Simulation summary

With DFT (r2SCAN), we obtain for SnGe2C4Si (space group Aem2, orthorhombic) an energy relative to the I-4 order of 5.543 meV/atom.